Q: What does LDA give for the neutral V_Te defect (site 1 of 3) in Pb7S3SeTe3 (Cm) (42-atom supercell, elemental reference states) (remark: doubtful: it includes the strain energy of another functional's geometry)?
A: The energy of formation is 2.27 eV.

Q: What does r²SCAN give for the neutral V_Ca defect in hR3-calcium disilicide (μ_Ca at the Ca-rich limit)?
A: The energy of formation is 2.50 eV.

Q: What does PET-MAD-S 1.6 (machine-learned potential) give for the neutral Si_Al defect in LiAlSi (F-43m) (48-atom supercell, elemental reference states)?
A: The energy of formation is 1.04 eV.

Q: What does PET-OMat-S (machine-learned potential) give for the neutral V_Sb defect (site 3 of 4) in KGaSb4 (Pnma) (48-atom supercell, elemental reference states)?
A: The energy of formation is 1.30 eV.

Q: What does r²SCAN give for a neutral Zr vacancy in PbZrO4 (I41/a) (Zr-rich)?
A: The energy of formation is 14.67 eV.

Task: estimate the TM result for the neutral Ru_Ta defect (site 4 of 4) in Ta15Ru (Pm-3m) (32-atom cell, Ru-rich growth conditions) (remark: doubtful: it includes the strain energy of another functional's geometry).
Answer: energy of formation -0.86 eV

Task: estimate the r²SCAN result for the neutral V_N defect in inverse perovskite Sc3InN (μ_N at the N-rich limit).
Answer: energy of formation 5.30 eV

Q: What does SevenNet-l3i5 (machine-learned potential) give for the neutral In_P defect (site 2 of 5) in In5AlP5Sb (P3m1) (48-atom supercell, elemental reference states)?
A: The energy of formation is 2.01 eV.

Task: estimate the r²SCAN result for the neutral V_Ba defect in BaPt2Ga2 (P2_1/c) (μ_Ba at the Ba-rich limit).
Answer: energy of formation 3.40 eV

Task: estimate the GGA-PBEsol result for the neutral V_Ge defect (site 3 of 5) in Sn2Ge5Si (Pmm2) (32-atom supercell, elemental reference states) (remark: doubtful).
Answer: energy of formation 1.96 eV

Q: What does PET-OMAD-S (machine-learned potential) give for a neutral Au vacancy (site 3 of 3) in Ba3Au4 (R-3) (28-atom cell, Au-rich)?
A: The energy of formation is 0.82 eV.

Task: estimate the r2SCAN+rVV10 result for a neutral Se vacancy in Lu2ZnSe4 (P-3m1) (Se-rich).
Answer: energy of formation 3.91 eV

Q: What does HSE06 give for the neutral V_Al defect (9-fold site) in BaPtAl6 (P4/mmm) (32-atom supercell, elemental reference states) (remark: doubtful: it includes the strain energy of another functional's geometry)?
A: The energy of formation is 2.23 eV.

Task: estimate the r²SCAN result for the neutral V_Fe defect in Fe4GaAl3 (Pmmm) (1a position, fractional coordinates 0, 0, 0, iron-rich environment).
Answer: energy of formation 1.08 eV

Q: What does r²SCAN give for the neutral V_Co defect (next to 1 Co, 2 Fe, 7 Ni and 2 Pd) in Fe3Co3PdNi9 (Pm) (32-atom supercell, elemental reference states)?
A: The energy of formation is 1.26 eV.

Task: estimate the r²SCAN result for the neutral V_Al defect in YZnAl (P6_3/mmc) (μ_Al at the Al-rich limit).
Answer: energy of formation 1.93 eV

Task: estimate the r²SCAN result for the neutral V_Ti defect in Ti5Se8 (C2/m) (2a position, fractional coordinates 0, 0, 0, titanium-rich environment).
Answer: energy of formation 2.11 eV

Q: What does rVV10 give for the neutral Va_S defect (next to 1 Mo and 2 Nb) in Nb2MoVS8 (Pmm2) (24-atom supercell, elemental reference states)?
A: The energy of formation is 2.94 eV.

Q: What does GGA-PBEsol give for the neutral Rh_V defect in Mg2VRh5B2 (P4/mbm) (40-atom supercell, elemental reference states)?
A: The energy of formation is 1.09 eV.

Task: estimate the r2SCAN+U result for a neutral Ti vacancy in perovskite YTiO3 (Pnma) (Ti-rich).
Answer: energy of formation 2.47 eV

Task: estimate the MS-B86bl result for a neutral Sn-on-Pt antisite (8-fold site) in Pt2Ni3Sn4 (P3m1) (36-atom cell, from the pure elements) (remark: doubtful: it includes the strain energy of another functional's geometry).
Answer: energy of formation 1.70 eV

Q: What does rMS-RPBEl give for the neutral La_Mg defect (site 2 of 2) in Mg2La (P6_3/mmc) (36-atom cell, La-rich growth conditions) (remark: doubtful: it includes the strain energy of another functional's geometry)?
A: The energy of formation is 0.33 eV.

Task: estimate the r²SCAN result for a neutral Sb vacancy in Sr2Ti2Sb2OF2 (I4/mmm) (Sb-rich).
Answer: energy of formation 2.64 eV

Q: What does r2SCAN+rVV10 give for the neutral V_S defect in ZnSc2S4 thiospinel (μ_S at the S-rich limit)?
A: The energy of formation is 3.13 eV.